Computed values

Formula; Space group; Theory; Result
magnesium chromium oxide (Mg₃Cr₃O₈); R-3m; r2SCAN+U; "volume-normalised absorption cross-section of a small spherical particle in water over 400–700 nm 1.1 μm²/μm³; volume-normalised absorption cross-section of a small spherical particle in water over 700–1350 nm 1.2 μm²/μm³"
Ca₇Sb₃N₂; I4/mmm; r2SCAN+rVV10; "volume-normalised absorption cross-section of a small spherical particle in water over 400–700 nm 2.8 μm²/μm³; volume-normalised absorption cross-section of a small spherical particle in water over 700–1350 nm 11 μm²/μm³"
Y₃Ga₄ intermetallic; Cmcm; DFT-r2SCAN; "volume-normalised absorption cross-section of a small spherical particle in water over 400–700 nm 16 μm²/μm³; volume-normalised absorption cross-section of a small spherical particle in water over 700–1350 nm 7.1 μm²/μm³"
MnNi2Al5; I4/mmm; DFT-r2SCAN; "volume-normalised absorption cross-section of a small spherical particle in water over 400–700 nm 13 μm²/μm³; volume-normalised absorption cross-section of a small spherical particle in water over 700–1350 nm 4.5 μm²/μm³"
NiIr4; I4/m; DFT-r2SCAN; "volume-normalised absorption cross-section of a small spherical particle in water over 400–700 nm 6.8 μm²/μm³; volume-normalised absorption cross-section of a small spherical particle in water over 700–1350 nm 1.9 μm²/μm³"
YHfRu₂ intermetallic; Fm-3m; DFT-r2SCAN; "volume-normalised absorption cross-section of a small spherical particle in water over 400–700 nm 14 μm²/μm³; volume-normalised absorption cross-section of a small spherical particle in water over 700–1350 nm 7.2 μm²/μm³"
Sc₂AgGa intermetallic; Fm-3m; DFT-r2SCAN; "volume-normalised absorption cross-section of a small spherical particle in water over 400–700 nm 18 μm²/μm³; volume-normalised absorption cross-section of a small spherical particle in water over 700–1350 nm 7.2 μm²/μm³"
Sc₅IrCu₄ intermetallic; P4/mmm; DFT-r2SCAN; "volume-normalised absorption cross-section of a small spherical particle in water over 400–700 nm 24 μm²/μm³; volume-normalised absorption cross-section of a small spherical particle in water over 700–1350 nm 8.2 μm²/μm³"
Ca₂Pt₃AuGa₄ intermetallic; P-4m2; DFT-r2SCAN; "volume-normalised absorption cross-section of a small spherical particle in water over 400–700 nm 29 μm²/μm³; volume-normalised absorption cross-section of a small spherical particle in water over 700–1350 nm 3.7 μm²/μm³"
YRhAl₃ intermetallic; Pnma; DFT-r2SCAN; "volume-normalised absorption cross-section of a small spherical particle in water over 400–700 nm 19 μm²/μm³; volume-normalised absorption cross-section of a small spherical particle in water over 700–1350 nm 6.2 μm²/μm³"
LiMoFeAl intermetallic; F-43m; DFT-r2SCAN; "volume-normalised absorption cross-section of a small spherical particle in water over 400–700 nm 11 μm²/μm³; volume-normalised absorption cross-section of a small spherical particle in water over 700–1350 nm 1.7 μm²/μm³"
Ba₂AgAu₇ intermetallic; P-4m2; DFT-r2SCAN; "volume-normalised absorption cross-section of a small spherical particle in water over 400–700 nm 27 μm²/μm³; volume-normalised absorption cross-section of a small spherical particle in water over 700–1350 nm 6.1 μm²/μm³"
SrZn₂Al₆ intermetallic; P4/mmm; DFT-r2SCAN; "volume-normalised absorption cross-section of a small spherical particle in water over 400–700 nm 6.3 μm²/μm³; volume-normalised absorption cross-section of a small spherical particle in water over 700–1350 nm 2.4 μm²/μm³"
Sc₆GeP₂S₃; C2/m; DFT-r2SCAN; "volume-normalised absorption cross-section of a small spherical particle in water over 400–700 nm 16 μm²/μm³; volume-normalised absorption cross-section of a small spherical particle in water over 700–1350 nm 12 μm²/μm³"
Ta₂IrPd intermetallic; P4/mmm; DFT-r2SCAN; "volume-normalised absorption cross-section of a small spherical particle in water over 400–700 nm 13 μm²/μm³; volume-normalised absorption cross-section of a small spherical particle in water over 700–1350 nm 4.5 μm²/μm³"
Ag₅GaAl₂ intermetallic; Pbam; DFT-r2SCAN; "volume-normalised absorption cross-section of a small spherical particle in water over 400–700 nm 14 μm²/μm³; volume-normalised absorption cross-section of a small spherical particle in water over 700–1350 nm 2.7 μm²/μm³"
strontium rhodium boride (Sr₂Rh₅B₄); Fmmm; DFT-r2SCAN; "volume-normalised absorption cross-section of a small spherical particle in water over 400–700 nm 19 μm²/μm³; volume-normalised absorption cross-section of a small spherical particle in water over 700–1350 nm 5.2 μm²/μm³"
Ag₆GaSn intermetallic; P4/mmm; DFT-r2SCAN; "volume-normalised absorption cross-section of a small spherical particle in water over 400–700 nm 23 μm²/μm³; volume-normalised absorption cross-section of a small spherical particle in water over 700–1350 nm 1.5 μm²/μm³"
LaYGeS; R3m; r2SCAN+rVV10; "volume-normalised absorption cross-section of a small spherical particle in water over 400–700 nm 16 μm²/μm³; volume-normalised absorption cross-section of a small spherical particle in water over 700–1350 nm 7.9 μm²/μm³"
Mg₂Zn₂Ga₇ intermetallic; C2/m; DFT-r2SCAN; "volume-normalised absorption cross-section of a small spherical particle in water over 400–700 nm 5.5 μm²/μm³; volume-normalised absorption cross-section of a small spherical particle in water over 700–1350 nm 1.6 μm²/μm³"
PtAuGa₄ intermetallic; P4/mmm; DFT-r2SCAN; "volume-normalised absorption cross-section of a small spherical particle in water over 400–700 nm 19 μm²/μm³; volume-normalised absorption cross-section of a small spherical particle in water over 700–1350 nm 2.7 μm²/μm³"
LaSbSe; P4/nmm; r2SCAN+rVV10; volume-normalised absorption cross-section of a small spherical particle in water over 400–700 nm 20 μm²/μm³
FeNi₂Pt intermetallic; I-4m2; DFT-r2SCAN; "volume-normalised absorption cross-section of a small spherical particle in water over 400–700 nm 11 μm²/μm³; volume-normalised absorption cross-section of a small spherical particle in water over 700–1350 nm 4.1 μm²/μm³"
magnesium nickel germanide (Mg₂Ni₃Ge₂); R3m; DFT-r2SCAN; "volume-normalised absorption cross-section of a small spherical particle in water over 400–700 nm 22 μm²/μm³; volume-normalised absorption cross-section of a small spherical particle in water over 700–1350 nm 7.1 μm²/μm³"
strontium palladium indium silicide (SrPdIn₂Si); I4mm; DFT-r2SCAN; "volume-normalised absorption cross-section of a small spherical particle in water over 400–700 nm 13 μm²/μm³; volume-normalised absorption cross-section of a small spherical particle in water over 700–1350 nm 7.5 μm²/μm³"
Ta2W3Mo2; C2/m; DFT-r2SCAN; "volume-normalised absorption cross-section of a small spherical particle in water over 400–700 nm 11 μm²/μm³; volume-normalised absorption cross-section of a small spherical particle in water over 700–1350 nm 4.2 μm²/μm³"
LaGaP; C2/m; r2SCAN+rVV10; "volume-normalised absorption cross-section of a small spherical particle in water over 400–700 nm 17 μm²/μm³; volume-normalised absorption cross-section of a small spherical particle in water over 700–1350 nm 14 μm²/μm³"
hafnium niobium phosphide (HfNbP); Pnma; DFT-r2SCAN; "volume-normalised absorption cross-section of a small spherical particle in water over 400–700 nm 13 μm²/μm³; volume-normalised absorption cross-section of a small spherical particle in water over 700–1350 nm 4.7 μm²/μm³"
Ca2ZnIn; P4/mmm; DFT-r2SCAN; "volume-normalised absorption cross-section of a small spherical particle in water over 400–700 nm 26 μm²/μm³; volume-normalised absorption cross-section of a small spherical particle in water over 700–1350 nm 7.1 μm²/μm³"
lanthanum palladium bismuth antimonide (LaPd₂BiSb); P4/nmm; DFT-r2SCAN; "volume-normalised absorption cross-section of a small spherical particle in water over 400–700 nm 19 μm²/μm³; volume-normalised absorption cross-section of a small spherical particle in water over 700–1350 nm 7.4 μm²/μm³"
FeRhIrZn intermetallic; F-43m; DFT-r2SCAN; "volume-normalised absorption cross-section of a small spherical particle in water over 400–700 nm 9.3 μm²/μm³; volume-normalised absorption cross-section of a small spherical particle in water over 700–1350 nm 3.9 μm²/μm³"
calcium zinc germanide (Ca₂Zn₅Ge₃); P-4m2; DFT-r2SCAN; "volume-normalised absorption cross-section of a small spherical particle in water over 400–700 nm 12 μm²/μm³; volume-normalised absorption cross-section of a small spherical particle in water over 700–1350 nm 4.6 μm²/μm³"